Calculated properties

Compound, Space group, Functional, Remark, Result, experiment
K₃CuO, Pm3̄m, DFT-r2SCAN, -, optical dielectric constant 4.83; min ω_opt(Γ) 61 1/cm; highest zone-centre vibrational frequency including the LO shift 288 1/cm; average frequency ω_avg of the polar lattice vibrations 101 1/cm, -
ZnAuF₅, P1̄, DFT-r2SCAN, -, optical dielectric constant 2.90; lattice contribution to the static dielectric constant 2.94; real part of the refractive index 1.70; birefringence Δn 0.296; normal-incidence reflectivity from ε∞ 0.068; high-frequency polarizability α∞ 9.02 Å³ per formula unit, -
KB3H8, P21/m, DFT-HSE06, -, optical dielectric constant 2.47; real part of the refractive index 1.57; birefringence Δn 0.076; normal-incidence reflectivity from ε∞ 0.049; high-frequency polarizability α∞ 9.24 Å³ per formula unit, -
Hf₃Ni₃Sb₄, I4̄3d, DFT-r2SCAN, -, optical dielectric constant 28.10; min ω_opt(Γ) 76 1/cm; highest zone-centre vibrational frequency including the LO shift 283 1/cm; average frequency ω_avg of the polar lattice vibrations 119 1/cm, -
1T-ZrS₂, -, DFT-HSE06, -, optical dielectric constant 7.34; real part of the refractive index 2.71; birefringence Δn 0.752; normal-incidence reflectivity from ε∞ 0.212; high-frequency polarizability α∞ 11.1 Å³ per formula unit, "electronic permittivity = 9.23 (CdI2 type, in the basal plane, 298 K, infrared reflectance), refractive index = 3.14 (at 589 nm, middle principal value)"
α-CuAlCl₄, -, DFT-r2SCAN, -, optical dielectric constant 2.91; lattice contribution to the static dielectric constant 1.60; real part of the refractive index 1.71; birefringence Δn 0.039; normal-incidence reflectivity from ε∞ 0.068; high-frequency polarizability α∞ 13.7 Å³ per formula unit, -
CsTbCdSe₃, Cmcm, r2SCAN and r2SCAN+rVV10, -, optical dielectric constant 5.14; lattice contribution to the static dielectric constant 6.27; real part of the refractive index 2.27; birefringence Δn 0.325; normal-incidence reflectivity from ε∞ 0.150; high-frequency polarizability α∞ 25.8 Å³ per formula unit, -
cubic pyrochlore Ca₂Nb₂O₇, -, DFT-r2SCAN, has imaginary modes, optical dielectric constant 5.10; real part of the refractive index 2.26; birefringence Δn 0.000; normal-incidence reflectivity from ε∞ 0.149; high-frequency polarizability α∞ 19.6 Å³ per formula unit; highest polar longitudinal optical phonon frequency 780 1/cm, "Ca2Nb2O7 (P21): refractive index = 2.16 (single crystal, middle principal value)"
V2O5, Pnma, DFT-HSE06, -, optical dielectric constant 4.40; real part of the refractive index 2.10; birefringence Δn 0.337; normal-incidence reflectivity from ε∞ 0.126; high-frequency polarizability α∞ 11.0 Å³ per formula unit, "V2O5 (Pmmn): electronic permittivity = 4, refractive index = 2.42"
Sr6ZnNb2O12, C2/m, DFT-HSE06, -, optical dielectric constant 3.88; real part of the refractive index 1.97; birefringence Δn 0.012; normal-incidence reflectivity from ε∞ 0.107; high-frequency polarizability α∞ 35.4 Å³ per formula unit, -
Sr₂ZnS₃, Pnma, DFT-r2SCAN, -, optical dielectric constant 4.86; lattice contribution to the static dielectric constant 7.05; real part of the refractive index 2.20; birefringence Δn 0.038; normal-incidence reflectivity from ε∞ 0.141; high-frequency polarizability α∞ 19.1 Å³ per formula unit, -
NaCaP₃O₉, P1̄, DFT-r2SCAN, -, optical dielectric constant 2.49; lattice contribution to the static dielectric constant 3.61; real part of the refractive index 1.58; birefringence Δn 0.029; normal-incidence reflectivity from ε∞ 0.050; high-frequency polarizability α∞ 13.8 Å³ per formula unit, -
tetragonal Na₃PS₄, P4̄2₁c, DFT-HSE06, -, optical dielectric constant 3.78; real part of the refractive index 1.95; birefringence Δn 0.010; normal-incidence reflectivity from ε∞ 0.103; high-frequency polarizability α∞ 19.6 Å³ per formula unit, -
Ba₃GeSe₄, Pmn2₁, r2SCAN and r2SCAN+rVV10, has imaginary modes, optical dielectric constant 5.53; real part of the refractive index 2.35; birefringence Δn 0.182; normal-incidence reflectivity from ε∞ 0.163; high-frequency polarizability α∞ 39.3 Å³ per formula unit; highest polar longitudinal optical phonon frequency 214 1/cm, -
LaB3O6, C2/c, DFT-r2SCAN, -, optical dielectric constant 3.16; lattice contribution to the static dielectric constant 5.74; real part of the refractive index 1.78; birefringence Δn 0.102; normal-incidence reflectivity from ε∞ 0.078; high-frequency polarizability α∞ 10.6 Å³ per formula unit, "refractive index = 1.798 (monoclinic, single crystal, at 589 nm, greatest principal value)"
V4O7, P-1, PBEsol+U, -, optical dielectric constant 12.34; min ω_opt(Γ) 158 1/cm; highest zone-centre vibrational frequency including the LO shift 724 1/cm; maximum refractive index n over all polarization directions 4.00; average frequency ω_avg of the polar lattice vibrations 288 1/cm, -
ZnGaAlSe4, I-4, DFT-HSE06, -, optical dielectric constant 6.01; real part of the refractive index 2.45; birefringence Δn 0.006; normal-incidence reflectivity from ε∞ 0.177; high-frequency polarizability α∞ 25.3 Å³ per formula unit, -
MnC₄H₄O₄·4H₂O, P1̄, DFT-HSE06, -, optical dielectric constant 2.44; real part of the refractive index 1.56; birefringence Δn 0.152; normal-incidence reflectivity from ε∞ 0.048; high-frequency polarizability α∞ 15.8 Å³ per formula unit, -
Tl(IO₃)₃, R3̄, r2SCAN and r2SCAN+rVV10, -, optical dielectric constant 4.34; lattice contribution to the static dielectric constant 10.4; real part of the refractive index 2.08; birefringence Δn 0.197; normal-incidence reflectivity from ε∞ 0.124; high-frequency polarizability α∞ 24.8 Å³ per formula unit, -
ZnFeSnF6, C2, DFT-HSE06, -, optical dielectric constant 2.67; real part of the refractive index 1.64; birefringence Δn 0.016; normal-incidence reflectivity from ε∞ 0.058; high-frequency polarizability α∞ 11.1 Å³ per formula unit, -
gamma-LiFeO₂, -, DFT-HSE06, -, optical dielectric constant 5.06; real part of the refractive index 2.25; birefringence Δn 0.134; normal-incidence reflectivity from ε∞ 0.148; high-frequency polarizability α∞ 4.91 Å³ per formula unit, LiFeO2 (phase not stated): refractive index = 2.14 (at 589 nm)
SbO(PO₄), C2/c, DFT-r2SCAN, -, optical dielectric constant 3.03; lattice contribution to the static dielectric constant 4.08; real part of the refractive index 1.74; birefringence Δn 0.056; normal-incidence reflectivity from ε∞ 0.073; high-frequency polarizability α∞ 8.41 Å³ per formula unit, -
Pd(AsF₆)Br, P1, r2SCAN+rVV10 shifted to the HSE06 gap, -, optical dielectric constant 8.79; long-wavelength Δn 2.967; birefringence at 589 nm 1.113; absorption threshold for vertical transitions at α = 1 μm⁻¹ 1.52 eV; calculated excess of the optical onset over the energy gap 0.12 eV, -
Pb₂TiO(SeO₃)₂ClF, P2₁, DFT-r2SCAN, -, optical dielectric constant 4.26; lattice contribution to the static dielectric constant 25.1; real part of the refractive index 2.06; birefringence Δn 0.208; normal-incidence reflectivity from ε∞ 0.120; high-frequency polarizability α∞ 28.0 Å³ per formula unit, -
InVO₄, Cmcm, DFT-HSE06, -, optical dielectric constant 3.67; real part of the refractive index 1.92; birefringence Δn 0.053; normal-incidence reflectivity from ε∞ 0.099; high-frequency polarizability α∞ 9.14 Å³ per formula unit, -
α-NaMnO₂, -, r2SCAN+U and HSE06, -, optical dielectric constant 3.88; lattice contribution to the static dielectric constant 6.49; real part of the refractive index 1.97; birefringence Δn 0.524; normal-incidence reflectivity from ε∞ 0.106; high-frequency polarizability α∞ 5.04 Å³ per formula unit, -
Ba₂CaIn₂P₄, C2/m, r2SCAN and r2SCAN+rVV10, -, optical dielectric constant 9.15; lattice contribution to the static dielectric constant 11.3; real part of the refractive index 3.03; birefringence Δn 0.153; normal-incidence reflectivity from ε∞ 0.253; high-frequency polarizability α∞ 42.1 Å³ per formula unit, -
zinc-blende MgSe, F-43m, DFT-HSE06, -, optical dielectric constant 4.25; real part of the refractive index 2.06; birefringence Δn 0.000; normal-incidence reflectivity from ε∞ 0.120; high-frequency polarizability α∞ 6.47 Å³ per formula unit, "MgSe (rock salt, Fm-3m): refractive index = 2.44 (at 589 nm); MgSe (rock-salt, Fm-3m): electronic permittivity = 5.95"
Zn₂GaO₂N, Cmc2₁, r2SCANh, -, optical dielectric constant 4.36; min ω_opt(Γ) 109 1/cm; highest zone-centre vibrational frequency including the LO shift 755 1/cm, -
Ga₂AlTe₃, C2/m, r2SCAN and r2SCAN+rVV10, -, optical dielectric constant 8.10; lattice contribution to the static dielectric constant 1.82; real part of the refractive index 2.85; birefringence Δn 0.319; normal-incidence reflectivity from ε∞ 0.230; high-frequency polarizability α∞ 31.0 Å³ per formula unit, -
Ca₂Ni₃O₈, C2/m, DFT-HSE06, -, optical dielectric constant 6.11; real part of the refractive index 2.47; birefringence Δn 0.727; normal-incidence reflectivity from ε∞ 0.180; high-frequency polarizability α∞ 21.6 Å³ per formula unit, -
PtGeF₆, C2/m, r2SCAN and r2SCAN+rVV10, -, optical dielectric constant 2.66; lattice contribution to the static dielectric constant 2.31; real part of the refractive index 1.63; birefringence Δn 0.144; normal-incidence reflectivity from ε∞ 0.057; high-frequency polarizability α∞ 8.65 Å³ per formula unit, -